DFT results

r²SCAN run on IrSnTe₄ [C2/m], [001] axis strained uniaxially by +3% finished: frequency of the lowest Γ-point optical mode (negative values denote imaginary frequencies) = 59.51 cm⁻¹
HSE06+D3 run on ZnBr₂ [P3̄m1] finished: frequency of the lowest Γ-point optical mode (negative values denote imaginary frequencies) = 74.05 cm⁻¹
r²SCAN run on CaMgZn₂Al [I4̄m2], -0.75% (001) biaxial strain finished: frequency of the lowest Γ-point optical mode (negative values denote imaginary frequencies) = 110.0 cm⁻¹
GGA-PBEsol run on brownmillerite-type Sr₂In₂O₅, +1.2% (100) biaxial strain finished: frequency of the lowest Γ-point optical mode (negative values denote imaginary frequencies) = 73.89 cm⁻¹